barium cadmium oxide (Ba3CdO4) in Pm-3m, #221 by PET-OMAD-S (machine-learned potential) → bulk modulus 77 GPa
nitratine (sodium nitrate) by LDA → computed Eg (direct) 3.322 eV
Ag6Ni5O8 in P2/m by r2SCAN → E_f -0.74 eV/atom
lithium molybdenum chloride (Li3MoCl6) in R3m, #160 by r²SCAN+D4 → maximum on-site magnetic moment 1.79 μ_B, spontaneous magnetization 0.00 T, ferromagnetic stabilization energy relative to the lowest competing magnetic order -140 meV per magnetic atom
sodium platinum iodide (Na2PtI6) in P312, #149 by r²SCAN+rVV10 with independent particles and r²SCAN+rVV10's gap, where absorption reaches 1 per μm (remark: by direct transitions alone, 0.19 eV above the indirect gap) → E(α = 1 μm⁻¹) 1.21 eV
Li2Sc3O5 in C2/m by r2SCAN → smallest principal value of the plasma frequency tensor 2.23 eV, largest principal plasma frequency 4.21 eV, RMS Fermi velocity vF,rms 4.23 10⁵ m/s, resistivity scaling figure of merit ρ0 × λ 22.8 10⁻¹⁶ Ω m², minimum ρλ over the transport axes 13.6 10⁻¹⁶ Ω m², ρλ figure of merit along the least favorable axis 36.9 10⁻¹⁶ Ω m²
pyrite-type RhSe2 in Pa-3 by r2SCAN → near-Fermi-level density of states (DOS, window half-width ≈ 0.4 eV) 0.662 states/eV per atom
PdCd2 in P4/mmm by r2SCAN → E_f -0.33 eV/atom
lanthanum oxytelluride (La2O2Te) in I4/mmm, #139 by r2SCAN → shear modulus μ 36 GPa, E-modulus 92 GPa
gamma-titanium aluminide, at 10 GPa by r2SCAN → room-temperature resistivity 14.7 μΩ·cm [measured: TiAl (phase not stated) at ambient pressure: resistivity 48.5 μΩ cm (fused sample)]
B1 titanium carbide by PET-MAD-S 1.6 (machine-learned potential) → E_f -1.05 eV/atom [measured: formation enthalpy -184.5 kJ/mol (298 K)]
Ni3Pt3Ge2Si in P-62m, #189, no spin by r2SCAN → mass density 13.03 g/cc, cohesive energy per atom 5.28 eV/atom, N(EF) 0.26 per eV per atom
Br–Ge1Si1–H film strained by +0.5% at an areal electron concentration of 1.5×10¹³ cm⁻² by LDA (rigid bands) → Stark shift of the band gap 37 meV
NiSiTe in F-43m, #216 by r2SCAN → cell volume per atom 18.4 Å^3/atom
M′-type neodymium tantalate by PBEsol → shortest Ta nearest-neighbour distance 1.884 Å, longest Ta bond length in the first coordination shell 2.166 Å
GeP in C2/m, sheet, 1 layer by MACE-MPA-0+D3(BJ) (machine-learned potential) → cleavage energy Ecl 0.59 J/m²
HfTiH3 in Pma2 by r2SCAN (remark: the magnetic order is undecided) → maximum on-site magnetic moment 0.18 μ_B, spontaneous magnetization 0.00 T, magnitude of the spin polarization at the Fermi level 0.0 %, ferromagnetic stabilization energy relative to the lowest competing magnetic order -1 meV per magnetic atom
cesium barium chloride (CsBaCl3) in P4/nmm, #129 by r²SCAN+rVV10 → E_f -2.69 eV/atom
rubidium thallium bromide (RbTlBr3) in P-1, #2 by r²SCAN+rVV10 → net magnetization 0.00 μB per atom
intermetallic NbRh3 in Pm-3m, #221 by r2SCAN → mass density 11.54 g/cc, decomposition energy (negative if stable) 7 meV per atom, cohesive energy per atom 6.26 eV/atom, N(EF) 0.50 per eV per atom
lithium lead fluoride (LiPb2F5) in Cmc21, #36 by HSE06 → computed min. direct gap 5.88 eV
intermetallic BaPtBe in Cmce, #64 by r²SCAN+rVV10 → net magnetization 0.00 μB per atom
MgSn(BO3)2 in R-3, #148 by DD-r²SCANH with spin-orbit coupling → computed energy gap 7.70 eV
BaNbO3F in Cmc21, #36 by r2SCAN → net magnetization 0.00 μB per atom